{"compound": "Sr2PtCd", "space_group": "R3m", "method": "PET-MAD-S 1.6 (machine-learned potential)", "cell volume V (hexagonal axes, Z = 3) [Å³]": 436.7, "volume per atom [Å³]": 36.39}
{"compound": "C12H16Cl4N2O6Pt", "space_group": "P-1", "method": "DFT (LDA)", "cell volume V (Z = 1) [Å³]": 397.7}
{"compound": "HfO", "space_group": "Fm-3m", "method": "DFT-r2SCAN", "cell volume V [Å³]": 94.32, "number of formula units Z": 4}
{"compound": "Li2VO3(OH)", "space_group": "P21", "method": "r2SCAN+rVV10", "cell volume V (Z = 2) [Å³]": 167.4}
{"compound": "AgIn3As2S2", "space_group": "P-4m2", "method": "rSCAN", "cell volume V (8 atoms) [Å³]": 211.2}
{"compound": "TiMn4In", "space_group": "F-43m", "method": "PET-OMat-S (machine-learned potential)", "cell volume V (Z = 4) [Å³]": 318.6}
{"compound": "Ag2CdSiSeTe3", "space_group": "Cm", "method": "DFT-PBEsol", "cell volume V [Å³]": 464.1, "number of atoms in the cell": 16, "volume per atom [Å³]": 29.01}
{"compound": "Co2Ni2CuBe2", "space_group": "I4/mmm", "method": "DFT-r2SCAN", "cell volume V [Å³]": 137.2, "number of formula units Z": 2}
{"compound": "GaAl2B2N5", "space_group": "Imm2", "method": "PET-OMAD-S (machine-learned potential)", "cell volume V (Z = 2) [Å³]": 172.5}
{"compound": "V6Au6Al2C3", "space_group": "P-3m1", "method": "DFT-r2SCAN", "cell volume V [Å³]": 232.6, "number of atoms in the cell": 17}
{"compound": "InSbTe", "space_group": "Pnma", "method": "r2SCAN+rVV10", "cell volume V (12 atoms) [Å³]": 401.0}
{"compound": "TaMoN2", "space_group": "Pmm2", "method": "DFT-PBEsol", "cell volume V [Å³]": 41.04, "number of atoms in the cell": 4}
{"compound": "Sb2Se5", "space_group": "P21", "method": "r2SCAN+rVV10", "cell volume V (14 atoms) [Å³]": 403.9}
{"compound": "NiTi2Ge2", "space_group": "C2/m", "method": "DFT-PBEsol", "cell volume V [Å³]": 290.7, "number of atoms in the cell": 20}
{"compound": "CdGePAs", "space_group": "R3m", "method": "DFT-PBEsol", "cell volume V (hexagonal axes) [Å³]": 289.5, "number of atoms in the cell": 12}
{"compound": "CsNa2VO4", "space_group": "I-42m", "method": "DFT-HSE06", "cell volume V (16 atoms) [Å³]": 271.3}